Calculated properties

## orthorhombic Ba<sub>2</sub>Bi<sub>3</sub> intermetallic in Immm, migration of the Bi interstitial, path: the easiest that leads in all three directions
r²SCAN+rVV10 on a learned potential's paths results
migration barrier in all three directions: 0.68 eV

## 2Ha-tantalum(IV) selenide, migration of the Se vacancy, ion charge: -2, path: the easiest that leads in all three directions
r²SCAN+rVV10 on a learned potential's paths results
migration barrier in all three directions: 3.34 eV

## trigonal Zr<sub>5</sub>Te<sub>6</sub> (zirconium telluride) in P-3m1, migration of the Te vacancy, path: the easiest that leads in all three directions
r²SCAN+rVV10 on a learned potential's paths results
migration barrier in all three directions: 2.49 eV

## tetragonal scheelite bismuth orthovanadate in I4<sub>1</sub>/a, migration of the Bi vacancy, ion charge: 3, path: the easiest that leads in all three directions
r²SCAN on a learned potential's paths results
migration barrier in all three directions: 2.67 eV

## monoclinic Ag2 B2 S3 Se1 in C2, migration of the Ag vacancy, ion charge: 1, path: the easiest that leads in all three directions
r²SCAN on a learned potential's paths results
migration barrier in all three directions: 0.45 eV